Calculated properties

Within r2SCAN, silver aluminum oxide (Ag2AlO2) (space group R-3m, no. 166) is found to have a least plasma energy over polarisations of 1.14 eV, a ratio of the second-greatest to the greatest of the three principal plasma energies of 1, a share of sunlight that a flat surface absorbs of 59 %, a transmittance of daylight through a film 10 nm thick of 72 %, a plasmonic quality −ε1/ε2 at 633 nm of 0.00 and a reflectance at 633 nm of 14 %.